DFT results

| crystal | space group | method | result |
|---|---|---|---|
| Pt₃Ag | P4/mmm | SevenNet-l3i5 (machine-learned potential) | unit cell volume (Z = 1) 64.90 Å³ |
| CoPdGe₂ | P2₁ | PBEsol | unit cell volume (Z = 2) 110.3 Å³; volume per atom 13.79 Å³ |
| SiGe | R-3m | PET-OMAD-S (machine-learned potential) | unit cell volume (hexagonal axes, 12 atoms) 254.7 Å³; volume per atom 21.23 Å³ |
| Rh7Zn | Fm-3m | GFN1-xTB (tight binding) | unit cell volume 450.3 Å³; number of formula units Z 4 |
| Y₂Au₄ZnSi₃ | P4̄m2 | r2SCAN | unit cell volume 185.7 Å³; number of atoms in the cell 10 |
| Be₂Sn₂P₃Bi | C2 | PBEsol | unit cell volume 348.1 Å³; number of formula units Z 2 |
| 6H-BaTiO₃ | - | r2SCAN | unit cell volume (30 atoms) 396.3 Å³ |
| GaAl₃PSb₃ | Pm | r2SCAN | unit cell volume 215.0 Å³; number of formula units Z 1 |